First-principles data

barium yttrium indium oxide (BaYInO<sub>4</sub>) (P2<sub>1</sub>/c) | r²SCAN | mean onsite force constant of the barium atoms 105 N/m | mean onsite force constant of the yttrium atoms 230 N/m | mean onsite force constant of the indium atoms 281 N/m | mean onsite force constant of the oxygen atoms 145 N/m
film of SrHfO<sub>3</sub> (010) [Pnma] on AgLaOS (102) [P4/nmm], lattice match 3 | r²SCAN+rVV10 with HSE06 band edges | valence-band offset (film minus the substrate) -1.43 eV | conduction-band offset (film minus the substrate) 1.92 eV
Ir-Ga compound Ir<sub>3</sub>Ga (Imm2) | r²SCAN | average Bader charge of Ir -0.29 e | average Bader charge of Ga 0.87 e
calcium bismuth scandium oxide (Ca<sub>2</sub>BiScO<sub>6</sub>) (P2<sub>1</sub>/c) | HSE | calculated E<sub>g</sub> (direct) 3.88 eV | calculated band-gap energy (incl. SOC) 3.76 eV | calculated direct gap E<sub>g</sub>,dir with spin-orbit coupling included 3.91 eV
Ta-Fe-Ru compound Ta<sub>3</sub>FeRu<sub>4</sub> (Pmmm) | r²SCAN+SOC | anisotropy constant K 0.46 MJ/m³ | magnetocrystalline anisotropy energy 0.35 meV per magnetic atom
zinc manganese nitride (ZnMnN<sub>2</sub>) (P1) | r²SCAN | shear elastic modulus 52 GPa | Young's modulus 140 GPa
La-Mg compound La<sub>4</sub>Mg (I4/m) | r²SCAN | C<sub>11</sub> 43.8 GPa | C<sub>12</sub> 24.0 GPa | C<sub>13</sub> 19.1 GPa | C<sub>33</sub> 45.0 GPa | C<sub>44</sub> 21.8 GPa | C<sub>66</sub> 16.3 GPa
thallium ruthenium oxide (TlRuO<sub>3</sub>) (R-3) | r²SCAN+rVV10 | ab-plane effective electron mass 5.9 mₑ | effective electron mass in the c direction 4.9 mₑ
Hf3SiO8 (I-42m), Al on Hf's site, site 4d at 0 0.5 0.25 | r²SCAN with HSE06 band edges | number of unpaired electrons (q = +1) 0.00 | number of unpaired electrons (q = 0) 1 | number of unpaired electrons (q = -1) 0.00
Ba2NbMoO6 (I41/amd) | r²SCAN | formation energy from the elements -2.92 eV atom⁻¹
Y<sub>2</sub>SbS<sub>3</sub> (P-3m1) | r²SCAN+rVV10 | first-stage gravimetric sulfur release capacity 12.2 %
C8H10N2 (P21/c), at 2 GPa | r²SCAN+D3(BJ) (remark: doubtful) | volume strain ε<sub>V</sub> -10.35 %